Calculated properties

Within HSE06 with spin–orbit coupling, hole carriers in Ag1 Ba1 La1 Se3 (Cmcm, orthorhombic) is found to have a S (900 K, doping 1e+18 cm⁻³) of 659 μV/K, a S (900 K, doping 1e+19 cm⁻³) of 462 μV/K, a S (900 K, doping 1e+20 cm⁻³) of 269 μV/K and a S (900 K, doping 1e+21 cm⁻³) of 111 μV/K. Within DFT-r2SCAN, Ag1 O4 Te1 (P2₁/c, monoclinic) (for T = 600 K) is found to have a κ_lat of 6.3 W/(m K), a kL (no isotope scattering) of 6.4 W/(m K), a phonon thermal conductivity for a grain size of 100 nm of 4.7 W/(m K), a thermal diffusivity due to phonons of 2.0 mm²/s, an isochoric heat capacity Cv of 3.23 MJ/(m³ K) and an anharmonic phonon line width in % of frequency (heat-capacity-weighted average) of 2.5. Within DFT-r2SCAN, Ni1 Pd5 Sc6 (Immm, orthorhombic) is found to have an elastic stiffness constant C11 of 177 GPa, an elastic stiffness constant C12 of 95.0 GPa, an elastic stiffness constant C13 of 88.1 GPa, an elastic stiffness constant C22 of 170 GPa, an elastic stiffness constant C23 of 95.3 GPa and an elastic stiffness constant C33 of 176 GPa. Within DFT-r2SCAN, spinel magnesium thioaluminate (for T = 300 K) is found to have a phonon frequency below which 50% of the heat is carried of 75 cm⁻¹ and a phonon frequency below which 90% of the heat is carried of 235 cm⁻¹.